First-principles data

r²SCAN+rVV10 gives ordered CsK0.5Na0.5Te (Ibam) a Vzz(Cs) of 3.98 ×10²¹ V/m², a ηQ(Cs) of 0.29, a Cs NQCC (absolute value) of 0.330 MHz, a maximum cesium nuclear quadrupole resonance (NQR) frequency of 0.070 MHz, a Vzz(K) of -1.04 ×10²¹ V/m² and a ηQ(K) of 0.02.

PET-OMAD-S (machine-learned potential) gives Sr2PtZn (Amm2) a formation energy from the elements of -0.54 eV/atom.

r²SCAN+SOC predicts that Ca5Ga2Sb6 (Pbam) (remark: The undoped crystal's own electrons and holes change the coefficient by 10 μV/K or more up to 10¹⁹ per cm³ at 300 K, up to 10²⁰ at 600 K and up to 10²⁰ at 900 K, and the second set's often at heavier doping and lower temperature too. Those values, of which some even have their sign reversed, hang on the gap, and on giving electrons and holes the same relaxation time. r2SCAN usually makes a gap too narrow. HSE06 gives these bands a gap of 0.30 eV) has a σa/τ (undoped, 300 K) of 0.10 ×10¹⁸ per Ω m s, a σa/τ (undoped, 600 K) of 0.51 ×10¹⁸ per Ω m s, a σa/τ (undoped, 900 K) of 1.0 ×10¹⁸ per Ω m s, an intrinsic electrical conductivity in the b direction divided by the relaxation time at 300 K of 0.39 ×10¹⁸ per Ω m s, an intrinsic electrical conductivity in the b direction divided by the relaxation time at 600 K of 2.2 ×10¹⁸ per Ω m s and an intrinsic electrical conductivity in the b direction divided by the relaxation time at 900 K of 4.2 ×10¹⁸ per Ω m s.

hybrid DFT (HSE06) gives the gallium vacancy in BaGa2Se4 (Cccm) (remark: further charges may be stable) a trap level Et − Ev (−1/−3) of 2.04 eV and a trap depth Ec − Et (−1/−3) of 0.77 eV.